Computed values

According to r²SCAN+rVV10 with HSE06 band edges, orthorhombic Sr$_{2}$Nb$_{2}$O$_{7}$ (010) with a cubic SiGe (110) overlayer, lattice match 2 has an E$_{v}$(film) - E$_{v}$(substrate) of 3.46 eV and an E$_{c}$(film) - E$_{c}$(substrate) of 0.421 eV. At the DFT-r2SCAN level, LaAu$_{5}$Ge$_{2}$ [#71] shows a DOS(E$_{F}$) (with SOC) of 0.34 per eV per atom. According to DFT-r2SCAN, La$_{4}$PdGe [#59] has a real part ε$_{1}$ of the complex permittivity for 633 nm light of -1.8 and an imaginary part of the dielectric constant at a wavelength of 633 nm of 20. At the r²SCAN+rVV10 with HSE06 band edges level, cubic Li$_{2}$Te (110) with a rhombohedral Ba$_{3}$As$_{2}$O$_{8}$ (01-12) overlayer shows an E$_{v}$(film) - E$_{v}$(substrate) of -2.53 eV and an E$_{c}$(film) - E$_{c}$(substrate) of 0.816 eV.